Calculated properties

RuPt₂ (No. 139) by PBEsol+DMFT -> Sommerfeld constant 11.307 mJ/(mol K²)
Ti3C2Ge (P63/mmc) by PBEsol+DMFT -> Sommerfeld constant 5.490 mJ/(mol K²) [expt.: Sommerfeld coefficient 6.42 mJ/(mol K²) (MAX phase, low-temperature heat capacity)]
L10 PtPd (P4/mmm) by PBEsol+DMFT -> Sommerfeld constant 8.214 mJ/(mol K²)
BaPbVO₄ (No. 63) by PBEsol+DMFT -> Sommerfeld constant 37.534 mJ/(mol K²)
Sc₃CoCu₂ (0 1 0) (No. 65), slab thickness = 13.4 Å by PBEsol+DMFT -> Sommerfeld constant 11.970 mJ/(mol K²)
YNi2Pb (P63/mmc) by PBEsol+DMFT -> Sommerfeld constant 7.176 mJ/(mol K²)
TaVCo₁₀Cu₄ (No. 65) by PBEsol+DMFT -> Sommerfeld constant 123.74 mJ/(mol K²)
HfRuIrGa (No. 216) by PBEsol+DMFT -> Sommerfeld constant 0.716 mJ/(mol K²)
ordered Hf₀.₅Ti₀.₅Rh₃ (No. 123), +1.2% isotropic strain within the (001) plane by PBEsol+DMFT -> Sommerfeld constant 10.300 mJ/(mol K²)
RhSn₂ (No. 140) by PBEsol+DMFT -> Sommerfeld constant 2.850 mJ/(mol K²)
HfNbO4 (I-4m2), at 16 GPa by PBEsol+DMFT -> Sommerfeld constant 14.886 mJ/(mol K²)
CoAl₅ (No. 164), fixed PtAl₅ cell by PBEsol+DMFT -> Sommerfeld constant 15.252 mJ/(mol K²)
CsCl-type iron monosilicide (FeSi) by PBEsol+DMFT -> Sommerfeld constant 1.784 mJ/(mol K²) [expt.: FeSi (cubic, P213): Sommerfeld coefficient 5.1 mJ/(mol K²) (linear term below 0.1 K, from defect-induced carriers)]
VFeCoGa (No. 216), uniaxial [001] strain of -0.8% by PBEsol+DMFT -> Sommerfeld constant 25.984 mJ/(mol K²)
Hf₂Co (No. 140) by PBEsol+DMFT -> Sommerfeld constant 8.889 mJ/(mol K²)
Pd₄Ni (No. 87) by PBEsol+DMFT -> Sommerfeld constant 33.485 mJ/(mol K²)
Ti6MnP2 (P-62m), (10-10) surface, 5.9 Å film by PBEsol+DMFT -> Sommerfeld constant 49.887 mJ/(mol K²)
Hf2FeCo4Ni2 (C2) by PBEsol+DMFT -> Sommerfeld constant 86.346 mJ/(mol K²)
ZrRhPdAu (No. 47), uniaxial [010] strain of -1.6% by PBEsol+DMFT -> Sommerfeld constant 1.312 mJ/(mol K²)
CoGa (No. 198) by PBEsol+DMFT -> Sommerfeld constant 5.142 mJ/(mol K²)
CoNi₂Zn (No. 166) by PBEsol+DMFT -> Sommerfeld constant 53.32 mJ/(mol K²)
TiMoN₂ (No. 141) by PBEsol+DMFT -> Sommerfeld constant 6.688 mJ/(mol K²)
ScFe2CP (Cmcm) by PBEsol+DMFT -> Sommerfeld constant 7.455 mJ/(mol K²)
ordered CoVSe₁.₅S₁.₅ (No. 6), m/n superlattice, m = 1, n = 1 by PBEsol+DMFT -> Sommerfeld constant 11.355 mJ/(mol K²)
ordered YNi₂SiAs₀.₅P₀.₅ (No. 38) by PBEsol+DMFT -> Sommerfeld constant 5.815 mJ/(mol K²)
V₃Cr₃Pd₂ (No. 155) by PBEsol+DMFT -> Sommerfeld constant 61.400 mJ/(mol K²)
Fe₉Al₂Pt (No. 164) by PBEsol+DMFT -> Sommerfeld constant 327.6 mJ/(mol K²)
MnIr₄Al₅ (No. 123) by PBEsol+DMFT -> Sommerfeld constant 37.26 mJ/(mol K²)
florenskyite (TiFeP), (0 0 1)-oriented surface, slab thickness = 6.7 Å by PBEsol+DMFT -> Sommerfeld constant 28.848 mJ/(mol K²)
LiCo6P4 (P-6m2) by PBEsol+DMFT -> Sommerfeld constant 22.01 mJ/(mol K²)
Fe₃PdB₂ (No. 42) by PBEsol+DMFT -> Sommerfeld constant 131.34 mJ/(mol K²)
HfTaNbC₂ (No. 44), -2% isotropic strain within the (001) plane by PBEsol+DMFT -> Sommerfeld constant 3.395 mJ/(mol K²)